Simulation summary

Calculations on the (100) surface of MnP-type PdSi [Pnma] (ending in Si over 2 Pd) with r²SCAN yield a direction-averaged surface stress (tensile positive) of 2.2 N/m.

With r2SCAN+rVV10, we obtain for Nb2PdS6 [C2/m] an optical reflectivity R at 450 nm of 35 %, an optical reflectivity R at 550 nm of 36 %, an optical reflectivity R at 633 nm of 35 % and an optical reflectivity R at 650 nm of 34 %.

With r2SCAN with HSE06 band edges, we obtain for N on Al's site in ScAl7N8 [Cm] (site 2a at 0.51 0 0.01) an emission bandwidth at 300 K for hole capture by a center of charge -1 of 0.65 eV.

Calculations on NiSe<sub>2</sub>Te<sub>2</sub> [C2/m] with r2SCAN+rVV10 yield a ρ × λ (worst axis) of 37.6 ×10⁻¹⁶ Ω m² and a transport spin polarisation of 28 %.

With r²SCAN, we obtain for B2 AlIr an Ir 5d orbital occupancy per atom of 8.2, a barycentre of the filled part of the Ir 5d band referenced to the Fermi energy of -4.29 eV, an Al 3p orbital occupancy per atom of 2.1 and a barycentre of the filled part of the Al 3p band referenced to the Fermi energy of -5.85 eV.

Calculations on the radium strontium bromide RaSrBr<sub>4</sub> [R-3m] with r2SCAN+rVV10 shifted to the HSE06 gap yield a direct absorption onset at α = 1 μm⁻¹ of 5.66 eV, a computed absorption onset energy minus bandgap of 0.36 eV, a direct absorption onset at α = 10 μm⁻¹ of 6.29 eV, a direct-transition absorption coefficient α(589 nm) of 0.00 per μm and a maximum theoretical PV efficiency for a 0.5-micrometer-thick absorber (direct absorption only) of 0.0 %.

With r2SCAN+U and HSE06, we obtain for the manganese iron niobium oxide Mn<sub>2</sub>FeNbO<sub>6</sub> [R3] a highest longitudinal-optic (LO) polar mode frequency of 771 cm-1.

With r²SCAN, we obtain for the strontium cadmium hafnium oxide SrCdHf<sub>7</sub>O<sub>16</sub> [R3] a mean atomic volume of 12.3 Å³ per atom.

With r2SCAN+U, we obtain for VOF [Ama2] a formation energy of -2.84 eV atom⁻¹.

Calculations on Pb3 S1 Se1 Te1 [C2/m] with GGA-PBEsol yield a computed E<sub>gap</sub> of 0.31 eV.

With r2SCAN+D3(BJ)-ATM, we obtain for kotulskite (PdTe) [P63/mmc] a density of states N(E) averaged over approximately E<sub>F</sub> ± 0.4 eV of 0.497 states/eV per atom.

With a dielectric-dependent hybrid + SOC, we obtain for the interface of SrSnO<sub>3</sub> with SrTiO<sub>3</sub> (substrate: GdScO<sub>3</sub>(001)) a hole barrier from the first layer into the second layer of -1.030 eV, a computed band gap of the first layer of 4.499 eV and a computed band gap of the second layer of 3.403 eV.

Calculations on the strontium palladium arsenide SrPd<sub>4</sub>As<sub>6</sub> [C2/c] with r²SCAN yield a density of electronic states at ε<sub>F</sub> of 0.028 per eV per atom.

Calculations on the Ca-Mg compound Ca<sub>2</sub>Mg [I4/mmm] with r²SCAN yield an absolute value of the nuclear quadrupole coupling constant of magnesium of 0.439 MHz and a highest zero-field quadrupole resonance frequency of the Mg nuclei of 0.132 MHz.

Calculations on ZrMoSe4 [P-6m2] (on the lattice of TiMoSe4) with rVV10 yield a lowest ω<sub>opt</sub>(Γ) (< 0 if imaginary) of 21.94 cm-1.

With BEEF-vdW, we obtain for CdLiPTe<sub>4</sub> [I-4] a formation energy of -0.23 eV atom⁻¹.